DFT results

* SrCaIr4Ge4 in Cmmm, +1% biaxial strain in the (001) plane: r²SCAN softest optical mode frequency at q = 0 (negative if unstable) 76.21 cm-1
* Sc4In3Al in P4/mmm: r²SCAN elastic stiffness C11 108 GPa, elastic stiffness C12 53.5 GPa, elastic stiffness C13 57.8 GPa, elastic stiffness C33 116 GPa, elastic stiffness C44 66.1 GPa, elastic stiffness C66 54.2 GPa
* InAlS₂ in C2/c, conduction electrons: r2SCAN with spin–orbit coupling (remark: The undoped crystal's own electrons and holes change the coefficient by 10 μV/K or more up to 10¹⁸ per cm³ at 900 K, and the second set's often at heavier doping and lower temperature too. Those values hang on the gap, and on giving electrons and holes the same relaxation time. r2SCAN usually makes a gap too narrow. HSE06 gives these bands a gap of 0.92 eV) maximum S²σ/τ at 600 K for abs(S) ≥ 100 μV/K 9.4 ×10¹⁰ W/(m K² s), maximum S²σ/τ at 900 K for abs(S) ≥ 100 μV/K 20 ×10¹⁰ W/(m K² s)
* Be₃As₂ (beryllium arsenide) in P6₃/mmc: r2SCAN+D4 calculated E_g 1.28 eV
* MoRu3 in P-6m2, (0001) surface: LDA surface energy per unit area 2.85 J m-2
* Ca₂ZrO₄ in Pbam: r²SCAN total magnetic moment per atom 0.00 μB/atom
* Zr₂Ge in I4/mcm: LDA near-Fermi-level density of states (DOS, window half-width ≈ 0.2 eV) 0.507 states/eV per atom, Hill shear modulus 92.25 GPa, E_VRH 225.3 GPa, C11 237.0 GPa, C12 73.06 GPa, C13 86.34 GPa
* A15 Nb₃Sb: r²SCAN root-mean-square Fermi velocity 0.36 ×10⁶ m/s, logarithmic average phonon frequency ω_log 20 meV, coupling-weighted RMS phonon energy 22 meV, λ⟨ω²⟩ 160 meV², λ-weighted median phonon energy 21 meV, phonon cutoff energy 31 meV
* BaCuPdF6 in C2: r2SCAN+U NN Cu–F separation 1.94 angstrom, NN Pd–F separation 2.14 angstrom, NN Ba–F separation 2.58 angstrom
* YPSe₃S in P-1, S-site vacancy, Δμ at the growth limit of lowest defect ΔH_f: r2SCAN+rVV10 with HSE06 band edges (remark: further charges may be stable) energy of defect formation with the Fermi level at the gap centre 1.23 eV
* PbMg2Cl6 in P-31m: r2SCAN+rVV10 band gap pressure coefficient 25.6 meV/GPa, calculated ∂E_g/∂(ln V) -1.03 eV, calculated direct-gap volume deformation potential a_V -1.69 eV, K 40.3 GPa
* amorphous C₉₅H₅ (at.%, mass density 3.389 g cm⁻³): r2SCAN+rVV10 (remark: a learned potential made the glass; the glass is under strong stress) pressure in the simulation cell 27.3 GPa
* NiAuSn₄ in P2₁/c: r²SCAN NN Ni–Sn separation 2.49 angstrom, NN Au–Sn separation 2.76 angstrom
* Sr₄Hf₃O₁₀ in I4/mmm, (0 0 1) slab, O termination above Sr, from the bulk band edges: r²SCAN VBM depth below vacuum 4.75 eV
* Rb₂CuAuO₄ in Amm2: HSE06 (remark: doubtful: two programs disagree under PBEsol) a-axis lattice constant 5.723 angstrom, b lattice parameter 4.862 angstrom
* In2SnS in I-42d, interstitial H: a hydrogen-like model (on r2SCAN+rVV10's band mass) (remark: a hydrogen-like estimate) trap depth of the deepest defect level, relative to the nearest band edge 0.00 eV, donor energy level below the bottom of the conduction band 0.00 eV
* Na3Tl(PO4)2 in C2/m: r²SCAN electron occupation of the 2p subshell per oxygen atom 5.1, mean energy of the filled oxygen 2p states measured from the valence band edge -2.64 eV
* InAsS₃ in Pnma, at a temperature of 300 K: r2SCAN+rVV10 κ_L along b 3.3 W/(m K)
* K₂ZrI₄Cl₂ in C2/m: r2SCAN+rVV10 NN Zr–Cl separation 2.44 angstrom, NN Zr–I separation 2.88 angstrom, NN K–Cl separation 3.21 angstrom
* Gd₂HfO₅ in C2/c: r2SCAN and HSE06 optical dielectric constant 3.87, vibrational part of the static dielectric constant 16.5, n 1.97, birefringence 0.072, reflectance R (hν < E_g) 0.106, high-frequency polarizability α_∞ 13.5 Å³ per formula unit
* Cs₂NaAsS₄ in C2/m: r2SCAN+rVV10 EFG V_zz (Na) -0.75 ×10²¹ V/m², EFG asymmetry parameter η at the Na site 0.87, Na quadrupolar coupling constant C_Q (absolute value) 1.89 MHz, highest NQR transition frequency for Na 1.06 MHz, EFG V_zz (As) -2.50 ×10²¹ V/m², EFG asymmetry parameter η at the As site 0.28
* CsIn₂TiCl₆ in C2/m: HSE06 size of the largest magnetic moment inside any titanium atomic sphere 0.81 μ_B
* NH₄LiPO₃F (ammonium lithium monofluorophosphate) in P2₁/c: r2SCAN+rVV10 E_hull 0.0 meV per atom, cohesive energy 4.29 eV per atom, ρ_calc 2.15 g/cc
* Co₂PtSb₆ in P-31m: r²SCAN ε_2^inter(3 eV) 21, ε_2^inter(5 eV) 7.3